Simulation summary

Calculations on Pd (Fm-3m, #225) with DFT-LDA yield an average linear thermal expansion coefficient at 300 K of 9.591 ppm/K and a Gruneisen gamma at 300 K of 2.253. As measured, Pd (Fm-3m) has a linear thermal expansion coefficient of 11.1 10⁻⁶/K (fcc, 293 to 373 K) and a Grüneisen parameter of 2.2 (fcc, low-temperature limit, electronic).